{"compound": "In5GaAl2O12", "space_group": "P1", "method": "LDA", "remark": "doubtful: it includes the strain energy of another functional's geometry", "excess enthalpy over a mechanical mixture of R-3 In3AlO6 and R-3 Ga3AlO6 [meV per atom]": 14.33}